Simulation summary

* PdAuAgIn in I-4m2, no. 119, -1.2% biaxial strain in the (100) plane: PBEsol frequency of the lowest Γ-point optical mode (negative values denote imaginary frequencies) 93.61 1/cm
* β-gallium(II) sulfide in P6<sub>3</sub>/mmc, no. 194: PET-MAD (a learned potential that was trained on r2SCAN), at its own relaxed structure and not DFT's formation energy per atom -0.78 eV atom⁻¹ [expt.: formation enthalpy -209.3 kJ/mol, or -1.085 eV/atom (298 K)]
* CuNbO<sub>3</sub>Cl in P-1, no. 2: r2SCAN+U calculated electronic band gap 1.76 eV
* copper metavanadate in P-1, no. 2: EV93 magnetization M 0.11 μB/atom